First-principles data

Ac2GeF8 [C2] / r²SCAN shifted to the HSE06 gap / photon energy at which the direct absorption coefficient reaches 1 μm⁻¹ 6.23 eV / computed energy difference ΔE (absorption onset minus band gap) 0.39 eV / photon energy at which the direct absorption coefficient reaches 10 μm⁻¹ 6.23 eV / α_direct at λ = 589 nm 0.00 per μm / theoretical maximum power conversion efficiency of a 0.5 μm thick solar cell from direct absorption 0.0 %
Li2VOF4 [Cc] / r²SCAN+U shifted to the HSE06 gap / photon energy at which the direct absorption coefficient reaches 1 μm⁻¹ 4.02 eV / computed energy difference ΔE (absorption onset minus band gap) 0.30 eV / photon energy at which the direct absorption coefficient reaches 10 μm⁻¹ 6.35 eV / α_direct at λ = 589 nm 0.00 per μm / theoretical maximum power conversion efficiency of a 0.5 μm thick solar cell from direct absorption 0.2 %
monoclinic SbO5P [#15] / r²SCAN shifted to the HSE06 gap / photon energy at which the direct absorption coefficient reaches 1 μm⁻¹ 5.26 eV / computed energy difference ΔE (absorption onset minus band gap) 0.42 eV / photon energy at which the direct absorption coefficient reaches 10 μm⁻¹ 6.06 eV / α_direct at λ = 589 nm 0.00 per μm / theoretical maximum power conversion efficiency of a 0.5 μm thick solar cell from direct absorption 0.0 %
orthorhombic BeNa2S2 [#72] / r²SCAN shifted to the HSE06 gap / photon energy at which the direct absorption coefficient reaches 1 μm⁻¹ 4.83 eV / computed energy difference ΔE (absorption onset minus band gap) 0.20 eV / photon energy at which the direct absorption coefficient reaches 10 μm⁻¹ 5.30 eV / α_direct at λ = 589 nm 0.00 per μm / theoretical maximum power conversion efficiency of a 0.5 μm thick solar cell from direct absorption 0.0 %
orthorhombic TlLiNa2Cl4 [#63] / r²SCAN+rVV10 shifted to the HSE06 gap / photon energy at which the direct absorption coefficient reaches 1 μm⁻¹ 5.60 eV / computed energy difference ΔE (absorption onset minus band gap) 0.35 eV / photon energy at which the direct absorption coefficient reaches 10 μm⁻¹ 5.65 eV / α_direct at λ = 589 nm 0.00 per μm / theoretical maximum power conversion efficiency of a 0.5 μm thick solar cell from direct absorption 0.0 %
CrTaO4 [C2/m] / r²SCAN+U shifted to the HSE06 gap / photon energy at which the direct absorption coefficient reaches 1 μm⁻¹ 4.24 eV / computed energy difference ΔE (absorption onset minus band gap) 0.18 eV / photon energy at which the direct absorption coefficient reaches 10 μm⁻¹ 4.40 eV / α_direct at λ = 589 nm 0.00 per μm / theoretical maximum power conversion efficiency of a 0.5 μm thick solar cell from direct absorption 0.0 %
tetragonal MoHfMgO6 [#102] / r²SCAN shifted to the HSE06 gap / photon energy at which the direct absorption coefficient reaches 1 μm⁻¹ 3.48 eV / computed energy difference ΔE (absorption onset minus band gap) 0.40 eV / photon energy at which the direct absorption coefficient reaches 10 μm⁻¹ 3.64 eV / α_direct at λ = 589 nm 0.00 per μm / theoretical maximum power conversion efficiency of a 0.5 μm thick solar cell from direct absorption 1.6 %
triclinic C16H22STi [#2] / r²SCAN+rVV10 shifted to the HSE06 gap / photon energy at which the direct absorption coefficient reaches 1 μm⁻¹ 3.61 eV / computed energy difference ΔE (absorption onset minus band gap) 0.02 eV / photon energy at which the direct absorption coefficient reaches 10 μm⁻¹ 3.61 eV / α_direct at λ = 589 nm 0.00 per μm / theoretical maximum power conversion efficiency of a 0.5 μm thick solar cell from direct absorption 0.6 %
Na3Tl2I5 [R-3m] / r²SCAN shifted to the HSE06 gap+SOC / photon energy at which the direct absorption coefficient reaches 1 μm⁻¹ 3.33 eV / computed energy difference ΔE (absorption onset minus band gap) 0.19 eV / photon energy at which the direct absorption coefficient reaches 10 μm⁻¹ 3.82 eV / α_direct at λ = 589 nm 0.00 per μm / theoretical maximum power conversion efficiency of a 0.5 μm thick solar cell from direct absorption 2.0 %
monoclinic VCeO4F [#12] / r²SCAN shifted to the HSE06 gap / photon energy at which the direct absorption coefficient reaches 1 μm⁻¹ 3.15 eV / computed energy difference ΔE (absorption onset minus band gap) 0.18 eV / photon energy at which the direct absorption coefficient reaches 10 μm⁻¹ 3.25 eV / α_direct at λ = 589 nm 0.00 per μm / theoretical maximum power conversion efficiency of a 0.5 μm thick solar cell from direct absorption 3.0 %
orthorhombic MgTl2BrCl3 [#71] / r²SCAN+rVV10 shifted to the HSE06 gap / photon energy at which the direct absorption coefficient reaches 1 μm⁻¹ 4.67 eV / computed energy difference ΔE (absorption onset minus band gap) 0.33 eV / photon energy at which the direct absorption coefficient reaches 10 μm⁻¹ 5.16 eV / α_direct at λ = 589 nm 0.00 per μm / theoretical maximum power conversion efficiency of a 0.5 μm thick solar cell from direct absorption 0.0 %
orthorhombic V6CoBa7O21Cl4 [#63] / r²SCAN+U shifted to the HSE06 gap / photon energy at which the direct absorption coefficient reaches 1 μm⁻¹ 3.99 eV / computed energy difference ΔE (absorption onset minus band gap) 0.05 eV / photon energy at which the direct absorption coefficient reaches 10 μm⁻¹ 4.91 eV / α_direct at λ = 589 nm 0.00 per μm / theoretical maximum power conversion efficiency of a 0.5 μm thick solar cell from direct absorption 0.0 %
tetragonal AcNaF4 [#123] / r²SCAN shifted to the HSE06 gap / photon energy at which the direct absorption coefficient reaches 1 μm⁻¹ 8.76 eV / computed energy difference ΔE (absorption onset minus band gap) 0.34 eV / photon energy at which the direct absorption coefficient reaches 10 μm⁻¹ 9.41 eV / α_direct at λ = 589 nm 0.00 per μm / theoretical maximum power conversion efficiency of a 0.5 μm thick solar cell from direct absorption 0.0 %
4H-aluminium nitride / r²SCAN shifted to the HSE06 gap / photon energy at which the direct absorption coefficient reaches 1 μm⁻¹ 5.64 eV / computed energy difference ΔE (absorption onset minus band gap) 0.33 eV / photon energy at which the direct absorption coefficient reaches 10 μm⁻¹ 6.37 eV / α_direct at λ = 589 nm 0.00 per μm / theoretical maximum power conversion efficiency of a 0.5 μm thick solar cell from direct absorption 0.0 %
rhombohedral Pb2SrBr6 [#166] / r²SCAN shifted to the HSE06 gap+SOC / photon energy at which the direct absorption coefficient reaches 1 μm⁻¹ 3.03 eV / computed energy difference ΔE (absorption onset minus band gap) 0.24 eV / photon energy at which the direct absorption coefficient reaches 10 μm⁻¹ 3.61 eV / α_direct at λ = 589 nm 0.00 per μm / theoretical maximum power conversion efficiency of a 0.5 μm thick solar cell from direct absorption 3.8 %
tetragonal Nd4Na5Si4O16F [#82] / r²SCAN shifted to the HSE06 gap (remark: 4f levels left out) / photon energy at which the direct absorption coefficient reaches 1 μm⁻¹ 6.70 eV / computed energy difference ΔE (absorption onset minus band gap) 0.37 eV / photon energy at which the direct absorption coefficient reaches 10 μm⁻¹ 7.39 eV / α_direct at λ = 589 nm 0.00 per μm / theoretical maximum power conversion efficiency of a 0.5 μm thick solar cell from direct absorption 0.0 %
monoclinic AuCs3HF [#11] / r²SCAN+rVV10 shifted to the HSE06 gap / photon energy at which the direct absorption coefficient reaches 1 μm⁻¹ 3.11 eV / computed energy difference ΔE (absorption onset minus band gap) 0.02 eV / photon energy at which the direct absorption coefficient reaches 10 μm⁻¹ 3.39 eV / α_direct at λ = 589 nm 0.00 per μm / theoretical maximum power conversion efficiency of a 0.5 μm thick solar cell from direct absorption 3.3 %
rhombohedral BaCdSe2O8 [#148] / r²SCAN shifted to the HSE06 gap / photon energy at which the direct absorption coefficient reaches 1 μm⁻¹ 5.81 eV / computed energy difference ΔE (absorption onset minus band gap) 0.67 eV / photon energy at which the direct absorption coefficient reaches 10 μm⁻¹ 6.33 eV / α_direct at λ = 589 nm 0.00 per μm / theoretical maximum power conversion efficiency of a 0.5 μm thick solar cell from direct absorption 0.0 %
triclinic C6H8N2O3 [#2] / r²SCAN+rVV10 shifted to the HSE06 gap / photon energy at which the direct absorption coefficient reaches 1 μm⁻¹ 3.97 eV / computed energy difference ΔE (absorption onset minus band gap) 0.01 eV / photon energy at which the direct absorption coefficient reaches 10 μm⁻¹ 4.00 eV / α_direct at λ = 589 nm 0.00 per μm / theoretical maximum power conversion efficiency of a 0.5 μm thick solar cell from direct absorption 0.0 %
triclinic Na5H29I2O24 [#2] / r²SCAN+rVV10 shifted to the HSE06 gap / photon energy at which the direct absorption coefficient reaches 1 μm⁻¹ 4.74 eV / computed energy difference ΔE (absorption onset minus band gap) 0.85 eV / photon energy at which the direct absorption coefficient reaches 10 μm⁻¹ 5.35 eV / α_direct at λ = 589 nm 0.00 per μm / theoretical maximum power conversion efficiency of a 0.5 μm thick solar cell from direct absorption 0.0 %
orthorhombic C14H8N6O4Pb [#18] / r²SCAN+rVV10 shifted to the HSE06 gap / photon energy at which the direct absorption coefficient reaches 1 μm⁻¹ 3.00 eV / computed energy difference ΔE (absorption onset minus band gap) 0.02 eV / photon energy at which the direct absorption coefficient reaches 10 μm⁻¹ 3.50 eV / α_direct at λ = 589 nm 0.00 per μm / theoretical maximum power conversion efficiency of a 0.5 μm thick solar cell from direct absorption 4.5 %
monoclinic Ga2Ca3Cl8 [#12] / r²SCAN+rVV10 shifted to the HSE06 gap / photon energy at which the direct absorption coefficient reaches 1 μm⁻¹ 5.07 eV / computed energy difference ΔE (absorption onset minus band gap) 0.09 eV / photon energy at which the direct absorption coefficient reaches 10 μm⁻¹ 5.30 eV / α_direct at λ = 589 nm 0.00 per μm / theoretical maximum power conversion efficiency of a 0.5 μm thick solar cell from direct absorption 0.0 %
monoclinic Ti2ZrSr3O9 [#12] / r²SCAN shifted to the HSE06 gap / photon energy at which the direct absorption coefficient reaches 1 μm⁻¹ 3.89 eV / computed energy difference ΔE (absorption onset minus band gap) 0.33 eV / photon energy at which the direct absorption coefficient reaches 10 μm⁻¹ 4.45 eV / α_direct at λ = 589 nm 0.00 per μm / theoretical maximum power conversion efficiency of a 0.5 μm thick solar cell from direct absorption 0.2 %
monoclinic Sr2S2O7 [#8] / r²SCAN shifted to the HSE06 gap / photon energy at which the direct absorption coefficient reaches 1 μm⁻¹ 6.69 eV / computed energy difference ΔE (absorption onset minus band gap) 0.04 eV / photon energy at which the direct absorption coefficient reaches 10 μm⁻¹ 6.82 eV / α_direct at λ = 589 nm 0.00 per μm / theoretical maximum power conversion efficiency of a 0.5 μm thick solar cell from direct absorption 0.0 %